Crystal  Space group  Theory  Permittivity at 633 nm (ε1)  Permittivity at 633 nm (ε2)
rhombohedral Rh3Zn2Si2  R-3m, #166  r2SCAN  1.5  17
Sc4MgCu3  Pmmm  r2SCAN  -1.8  11
orthorhombic Mg2CuGa3  Pmm2, #25  r2SCAN  5.1  38
TbNiGa2  Cmcm  r2SCAN  -6.3  21
orthorhombic Ir4AlB3  Pmmm, #47  r2SCAN  5.9  14
monoclinic Hf3TiN  C2/m, #12  r2SCAN  5.0  21
orthorhombic Zr2CuAl  Amm2, #38  r2SCAN  0.35  15
CaLa3Sn12  P4/mmm  r2SCAN  -20  21